CaPb3Br8 [R-3m] by r2SCAN, of the electrons alone -> Δn 0.255, optical index n 2.035
orthorhombic Li3SbS4 [Pmn21] by a switching path -> theoretical polarization switching field 32.2 MV/cm, ideal polarisation-reversal field divided by the depolarising field P/ε0 4.91 %